{"formula": "Eu3In2P4", "sg": "Pnnm", "xc": "LDA", "magnetic moment [μB per formula unit]": 20.86}
{"formula": "KInSn2", "sg": "I-42d", "xc": "r2SCAN", "net magnetic moment [μB per formula unit]": 0.00}
{"formula": "Mg2PdAg", "sg": "No. 123", "xc": "r2SCAN", "total magnetic moment per formula unit [μB]": 0.00}
{"formula": "VRh3", "sg": "Pm-3m", "xc": "r2SCAN", "magnetic moment [μB per formula unit]": 0.00}
{"formula": "CsUAgSe3", "sg": "Cmcm", "xc": "HSE06", "magnetic moment [μB/formula unit]": 2.00}
{"formula": "Ca4Mg3Al5", "sg": "No. 194", "xc": "r2SCAN+rVV10", "total magnetic moment per formula unit [μB]": 0.00}
{"formula": "cadmium hafnate", "sg": "No. 155", "xc": "PBE", "magnetic moment per formula unit [μB]": 0.00}
{"formula": "HfVSi", "sg": "P-62m", "xc": "r2SCAN+rVV10", "remark": "another spin order may be lower", "total spin moment per formula unit [μB]": 1.19}
{"formula": "TiCo", "sg": "Pm-3m", "xc": "PBE", "remark": "doubtful", "total magnetic moment per formula unit [μB]": 0.79}
{"formula": "antiperovskite Mn3InC", "xc": "PBE", "remark": "other calculations of this phase find no net moment", "total magnetic moment [μB/formula unit]": 5.99}
{"formula": "CoNi3CuAl5", "sg": "P4mm", "xc": "revTPSS", "remark": "another spin order may be lower", "total magnetic moment [μB per formula unit]": 0.54}
{"formula": "ZrNbSi2", "sg": "No. 26", "xc": "r2SCAN", "magnetic moment [μB/formula unit]": 0.00}
{"formula": "V3Ni", "sg": "Pm-3n", "xc": "r2SCAN", "total magnetic moment per formula unit [μB]": 0.00}
{"formula": "CrMnAs2", "sg": "Pmn21", "xc": "PBE", "total magnetic moment [μB per formula unit]": 4.0}
{"formula": "LiCa2", "sg": "No. 129", "xc": "r2SCAN", "total spin moment [μB per formula unit]": 0.00}
{"formula": "Sr2Mn3As2O2", "sg": "I-4m2", "xc": "HISS", "remark": "another spin order may be lower", "total magnetic moment [μB/formula unit]": 5.00}
{"formula": "Sr2Co2O5", "sg": "No. 26", "xc": "r2SCAN+U", "net magnetic moment [μB per formula unit]": 0.00}
{"formula": "MnPd5Si", "sg": "No. 123", "xc": "r2SCAN", "net magnetic moment [μB per formula unit]": 0.00}
{"formula": "Cu2GaFeO4", "sg": "P-6m2", "xc": "r2SCAN", "remark": "another spin order may be lower", "total magnetic moment [μB/formula unit]": 5.00}
{"formula": "europium dicarbide", "sg": "No. 139", "xc": "LDA+U", "remark": "other calculations of this phase find no net moment", "magnetic moment per formula unit [μB]": 6.81}
{"formula": "MnF2", "sg": "P-3m1", "xc": "r2SCAN+U", "remark": "the magnetic order is undecided", "total magnetic moment [μB per formula unit]": 5.00}
{"formula": "uvarovite (Ca3Cr2Si3O12)", "xc": "rVV10", "remark": "in its own antiferromagnetic order", "total spin moment [μB per formula unit]": 0.00}
{"formula": "CsCu2AuF8", "sg": "No. 12", "xc": "r2SCAN", "magnetic moment [μB per formula unit]": 0.00}
{"formula": "FeAu3", "sg": "No. 59", "xc": "LDA", "remark": "another spin order may be lower", "net moment [μB/formula unit]": 3.19}
{"formula": "VMo2O6", "sg": "No. 136", "xc": "r2SCAN+U", "total magnetic moment [μB per formula unit]": 5.00}
{"formula": "Mg3MnNi3Rh", "sg": "No. 166", "xc": "r2SCAN", "magnetic moment per formula unit [μB]": 4.87}
{"formula": "V2ReS3Se3", "sg": "Cm", "xc": "rVV10", "remark": "another spin order may be lower", "magnetic moment [μB/formula unit]": 0.80}
{"formula": "YNbFe10", "sg": "No. 47", "xc": "r2SCAN", "net magnetic moment [μB/formula unit]": 22.96}
{"formula": "PmAu5Zn", "sg": "No. 131", "xc": "r2SCAN", "remark": "4f moments left out", "magnetic moment [μB per formula unit]": 0.00}
{"formula": "CrNi3", "sg": "No. 166", "xc": "r2SCAN", "remark": "doubtful; another spin order may be lower", "total magnetic moment [μB/formula unit]": 1.83}
{"formula": "MnBeSe2", "sg": "No. 115", "xc": "PBEsol", "remark": "another spin order may be lower", "total spin moment [μB per formula unit]": 5.00}
{"formula": "NbVAu2Al2", "sg": "C2/m", "xc": "HSE06", "remark": "another spin order may be lower", "magnetic moment [μB/formula unit]": 2.07}